First-principles data

r2SCAN run on CsBa4CuTa2Nb4O20 (Pm) finished: net moment per formula unit = 0.00 μB